Compound	Space group	Method	Result
Ni$_5$Au$_7$AgSn$_3$	Amm2, #38	GGA-PBEsol	volume of the unit cell (Z = 2) 505.5 Å³
Sn3Ge2Si	P3m1	PBEsol+D3(BJ)	volume of the unit cell (Z = 1) 164.8 Å³